{"formula": "Rh4 Ru1", "sg": "R-3m, #166", "xc": "r²SCAN", "B0 [GPa]": 293}
{"formula": "Co5Ga4Al", "sg": "P4/mmm", "xc": "r²SCAN", "B0 [GPa]": 184}
{"formula": "N3 Ti4 Zn1", "sg": "P6_3/mmc, #194", "xc": "r²SCAN", "B0 [GPa]": 201}
{"formula": "Se5 Sn1 Y5", "sg": "C2/m, #12", "xc": "r2SCAN+rVV10", "B0 [GPa]": 62}
{"formula": "Fe13 Ga3", "sg": "Amm2, #38", "xc": "r²SCAN", "B0 [GPa]": 155}
{"formula": "Mg1 Te4 Zn3", "sg": "I-42m, #121", "xc": "r2SCAN+rVV10", "B0 [GPa]": 48}
{"formula": "Y6AsP3Se2", "sg": "C2/m", "xc": "r²SCAN", "B0 [GPa]": 87}
{"formula": "Ga2 Ti1", "sg": "I4_1/amd, #141", "xc": "r²SCAN", "B0 [GPa]": 117}
{"formula": "Bi4As2Se3", "sg": "P-3m1", "xc": "r2SCAN+rVV10", "B0 [GPa]": 43}
{"formula": "As1 N1 Sr1 Zn2", "sg": "Cmcm, #63", "xc": "r²SCAN", "B0 [GPa]": 77}
{"formula": "Al2 V1 Zn1", "sg": "P4/mmm, #123", "xc": "r²SCAN", "B0 [GPa]": 109}
{"formula": "MgInGaTe4", "sg": "I-4", "xc": "r²SCAN", "B0 [GPa]": 29}
{"formula": "Mg1 Sr1 Zn1", "sg": "P4/nmm, #129", "xc": "GGA-PBEsol", "B0 [GPa]": 31}
{"formula": "Hf2 Ni3 Rh3", "sg": "Pmmm, #47", "xc": "r²SCAN", "B0 [GPa]": 212}
{"formula": "YGa4", "sg": "Imma", "xc": "r²SCAN", "B0 [GPa]": 75}
{"formula": "Cd6 K1 Sc1 Te8", "sg": "P-3m1, #164", "xc": "r2SCAN+rVV10", "B0 [GPa]": 39}